According to PET-OMAD-S+D3(BJ) (machine-learned potential), Li4SSe [R-3m] has a unit-cell volume (hexagonal axes) of 274.7 Å³ and a number of atoms in the cell of 18.

According to MACE-MPA-0+D3(BJ) (machine-learned potential), Mg2AlGa3O8 [R-3m] has a unit-cell volume (hexagonal axes, 42 atoms) of 431.7 Å³.

At the HSE03 level, RhCuAl6 [Fm-3m, no. 225] shows a unit-cell volume of 470.9 Å³ and a number of formula units Z of 4.

According to GGA-PBEsol, ScZrGe [P4/nmm, no. 129] has a unit-cell volume (Z = 2) of 116.3 Å³.

At the r²SCAN level, Cs2ThCl4Br2 [C2/m] shows a unit-cell volume of 651.6 Å³ and a number of atoms in the cell of 18.

At the GGA-PBEsol level, copper monotelluride [Fm-3m, no. 225] shows a unit-cell volume (8 atoms) of 156.7 Å³.

At the GGA-PBEsol level, TiTaCSi [Pmm2] shows a unit-cell volume of 109.3 Å³, a number of formula units Z of 2 and a volume per atom of 13.66 Å³.

According to r²SCAN, CuFeSeS [I212121, no. 24] has a unit-cell volume (Z = 4) of 311.5 Å³.

At the rVV10 level, graphite (carbon) [P63/mmc, no. 194] shows a unit-cell volume (4 atoms) of 35.59 Å³.

At the PET-OMat-S (machine-learned potential) level, La12Ga3Al [P4/mmm, no. 123] shows a unit-cell volume of 485.0 Å³ and a number of formula units Z of 1.

According to r2SCAN+rVV10, La2MgPtSe5 [Cc, no. 9] has a unit-cell volume of 3653 Å³, a number of atoms in the cell of 144 and a volume per atom of 25.37 Å³.

According to r²SCAN, Nb2CH2 [Fdd2, no. 43] has a unit-cell volume of 372.4 Å³ and a number of formula units Z of 8.

According to r²SCAN, Sc3Pt2Ga [Immm, no. 71] has a unit-cell volume (12 atoms) of 224.4 Å³.

At the r²SCAN level, cadmium manganite [I41/amd, no. 141] shows a unit-cell volume of 333.5 Å³, a number of formula units Z of 4 and a volume per atom of 11.91 Å³.

At the r²SCAN level, Pb3Hg3SeTe2S3 [Cm, no. 8] shows a unit-cell volume of 745.0 Å³ and a number of atoms in the cell of 24.

At the HSE level, ω-tungsten diboride shows a unit-cell volume (12 atoms) of 108.7 Å³ and a volume per atom of 9.060 Å³.